Q: What does DFT-HSE06 give for Cs3ScAs2 (Ibam)?
A: The calculated smallest direct band-gap energy E$_g$,dir is 1.27 eV and the calculated energy gap including spin-orbit interaction is 1.27 eV.

Task: estimate the DFT-r2SCAN result for La$_3$Cu$_2$S$_6$ (lanthanum copper sulfide) (I4/mmm).
Answer: unscreened Drude plasma frequency ħω_p 2.75 eV, smallest principal value of unscreened ħω_p 0.13 eV, lowest bulk plasmon energy 1.14 eV, interband absorption edge 1.89 eV, width of the transparency window above the plasmon 0.76 eV and solar-weighted absorptance of an optically thick sample 71 %